First-principles data

1. BaHfWO6 (space group P41): the learned potential PET-MAD, at its own relaxed structure and not DFT's equilibrium volume predicted by a machine-learned interatomic potential 15.62 Å³/atom, ML-potential energy of formation for structures optimised with the same potential -3.049 eV per atom, energy relative to competing phases from a machine-learning potential at its own optimized geometries 148 meV atom⁻¹
2. SnSc2ZnN4 (space group I-4), fixed ZnAl2SnN4 cell: HSE06+BSE lowest direct exciton binding energy 0.299 eV, real part of the complex refractive index at 589 nm with excitonic effects 2.552
3. RuPt3Ba2O12 (space group R-3m), recoil-free γ-ray resonance absorption by ruthenium-99: DFT (r2SCAN) chemical isomer shift of Ru relative to ruthenium metal 0.31 mm/s, eQV_zz(Ru) -0.24 mm/s, EFG tensor eigenvalue Vzz for Ru -3.04 ×10²¹ V/m², quadrupole asymmetry parameter for ruthenium 0.03
4. InNiCoNb (space group F-43m): DFT (r2SCAN) NN Co–In separation 2.67 Å, NN Nb–Ni separation 2.67 Å
5. α-Al2O3 (space group R-3c), As on O's site: r²SCAN with HSE06 band edges (remark: further charges may be stable) (0/+1) thermodynamic transition level above the valence band edge 3.78 eV, (0/+1) thermodynamic transition level below the conduction band edge 4.31 eV, (-1/0) thermodynamic transition level above the valence band edge 4.84 eV, (-1/0) thermodynamic transition level below the conduction band edge 3.26 eV
6. Ni3Rh2 (space group Immm), ε_biax = -1.5% in the (100) plane: DFT (PBEsol) lowest zone-center optical phonon frequency (negative if imaginary) 105.2 1/cm
7. TiNb3S6 (space group P6322): hybrid DFT (HSE06) computed min. direct gap 0.60 eV
8. BiTlSe2 (space group R-3m): r²SCAN+rVV10 EFG tensor eigenvalue Vzz for Se -0.48 ×10²¹ V/m², quadrupole asymmetry parameter for selenium 0.00
9. InBrF (space group C2/m): r²SCAN+rVV10 E_hull 9 meV atom⁻¹, cohesive energy per atom 3.40 eV per atom, mass per unit volume 4.66 g/cc
10. Cu5Ni4 (space group I4/mmm): DFT (r2SCAN) absorption cross section per unit volume of a small sphere in water from 400 to 700 nm 18 μm²/μm³, absorption cross section per unit volume of a small sphere in water from 700 to 1350 nm 4.2 μm²/μm³
11. ScY (space group Cm): DFT (r2SCAN) formation energy from the elements 0.04 eV per atom
12. PtEuSb (space group Pnma): DFT (r2SCAN) Fermi-level DOS projected onto Eu 5d orbitals (per eV per Eu atom) 0.31, Fermi-level DOS projected onto Eu 4f orbitals (per eV per Eu atom) 1.17, Fermi-level DOS projected onto Pt 5d orbitals (per eV per Pt atom) 0.29, Fermi-level DOS projected onto Sb 5s orbitals (per eV per Sb atom) 0.029, Fermi-level DOS projected onto Sb 5p orbitals (per eV per Sb atom) 0.38
13. CdPdLa (space group P-62m), (11-21) surface: DFT (r2SCAN) specific surface energy 0.93 J m-2
14. KSbTe2S6 (space group R3), recoil-free γ-ray resonance absorption by antimony-121: r²SCAN+rVV10 Sb isomer shift relative to InSb -7.24 mm/s, eQV_zz(Sb) 4.78 mm/s, EFG tensor eigenvalue Vzz for Sb -10.9 ×10²¹ V/m², quadrupole asymmetry parameter for antimony 0.00
15. ScBi3S6 (space group P2_1/m), at 300 kelvin: r²SCAN+rVV10 phonon frequency below which 50% of the heat is carried for a grain size of 100 nm 44 1/cm, phonon frequency below which 90% of the heat is carried for a grain size of 100 nm 167 1/cm
16. Ge20Te49Se31 glass: r²SCAN with HSE06's shift (remark: a learned potential made the glass) n at 1550 nm 3.657